DFT results

crystal  space group  system  functional  remark  result
LaOSe  Cmce, #64  -  r2SCAN  -  computed Kane energy parameter of the lowest vertical band-to-band transition 0.12 eV
Sc5GaTe4  I4/m, #87  -  r2SCAN+rVV10  -  volumetric mass density 5.46 g/cc; ΔE vs. competing phases 34 meV/atom; cohesive energy 4.62 eV atom⁻¹; Fermi-level density of states 0.44 per eV per atom
Rb2UBr6  Fm-3m, #225  +1.5% equibiaxial strain in (001)  PBEsol+SOC  doubtful  computed Eg 0.00 eV
Sb4SiSe8  F-43m, #216  -  r2SCAN  -  optical dielectric constant calculated with r2SCAN 11.26
Hf5Se6Te4  Cm, #8  freestanding sheet, N = 2 layers  r2SCAN+D3(BJ)  -  energy of cleavage 0.33 J m⁻²
HfSnPt2Se8  P2/m, #10  uniaxial strain ∥ [100]: +1.2%  MACE-MPA-0+D3(BJ) (machine-learned potential)  -  min. optical phonon freq. at Γ (imag. as negative) -51.58 cm^-1
SrBiGaO4  Cmcm, #63  -  r2SCAN  -  E_f -2.05 eV atom⁻¹
ZnSnSbP  I212121  -  r2SCAN+rVV10  without LO-TO splitting  highest phonon wavenumber at q = 0 (without LO–TO splitting) 308 cm^-1
C12H6N2S4  P2_1/c, #14  -  r2SCAN+rVV10  -  electron density-of-states effective mass 8.6 mₑ; electron effective density of states (Nc) at 300 K 6.3e+20 cm⁻³; E_CB2 − E_CB1 0.00 eV; hole effective mass mp* 2.0 mₑ; DOS effective mass m*_DOS (holes) 3.2 mₑ; Nv at 300 K 1.4e+20 cm⁻³
RbKPbO3  C2/c  -  r2SCAN  -  volumetric mass density 5.32 g/cc
LaPtSi  Fdd2, #43  -  r2SCAN+rVV10  -  cell volume per atom 22.0 A^3/atom
Bi2Se2Te  R3m, #160  freestanding sheet, N = 2 layers  PBEsol+D3  doubtful  surface electron affinity χ 4.61 eV
Sc3MgN  P2/m, #10  -  r2SCAN  -  E_hull 60 meV/atom; cohesive energy 4.56 eV atom⁻¹; volumetric mass density 3.02 g/cc
Sr2NCl  R-3m, #166  -  r2SCAN  -  magnetic moment 0.00 Bohr magnetons per atom
C12H12CuN2O6S  C2/c, #15  -  HSE06  -  computed smallest direct gap 3.72 eV
Sr2Pd4Sb3  Cmce, #64  -  r2SCAN  -  Vzz at the Sr nucleus 2.61 ×10²¹ V/m²; Sr-site field-gradient asymmetry parameter 0.20; Sr quadrupolar coupling constant CQ (absolute value) 19.2 MHz; highest pure quadrupole resonance frequency of strontium 3.20 MHz
Ba6Te3SeS2  C2/m  -  r2SCAN+rVV10  -  barium 5p occupation number per atom 6.0; occupied Ba 5p band centre relative to the VBM -12.39 eV; tellurium 5s occupation number per atom 1.8; occupied Te 5s band centre relative to the VBM -9.16 eV; tellurium 5p occupation number per atom 5.4; occupied Te 5p band centre relative to the VBM -0.85 eV
PbCdCoO4  Imma, #74  -  r2SCAN+U  -  Co-site μ_spin magnitude (incl. SOC) 2.63 Bohr magnetons
Ag2GeSe2S  Cmc2_1, #36  holes  HSE06 + spin-orbit coupling  -  S (600 K, doping 1e+18 cm⁻³) 607 μV/K; S (600 K, doping 1e+19 cm⁻³) 410 μV/K; S (600 K, doping 1e+20 cm⁻³) 220 μV/K; S (600 K, doping 1e+21 cm⁻³) 99 μV/K
MgPb3Sn2S6  P3m1, #156  -1.5% (0001) biaxial strain, out-of-plane dimension fixed  r2SCAN  -  average nearest-neighbor distance 2.842 angstrom; min. S–1NN distance 2.685 angstrom; longest S–neighbour distance in the first coordination sphere 2.967 angstrom
CoPdGe2  Pmc2_1, #26  -  r2SCAN  -  volumetric mass density 8.88 g/cc; ΔE vs. competing phases 10 meV/atom; cohesive energy 4.40 eV atom⁻¹; Fermi-level density of states 0.15 per eV per atom
C15H13NO5S  P-1, #2  -  r2SCAN+rVV10  -  nitrogen 2p occupation number per atom 1.9; occupied N 2p band centre relative to the VBM -8.50 eV; sulfur 3p occupation number per atom 2.7; occupied S 3p band centre relative to the VBM -5.07 eV
NaZn2AlSe4  I-42m, #121  -  HSE06  -  computed smallest direct gap 2.71 eV; computed band gap including spin-orbit coupling 2.62 eV
Ga2PSb  I-42d  -  PET-OMAD-S+D3(BJ) (machine-learned potential)  -  E_f -0.20 eV atom⁻¹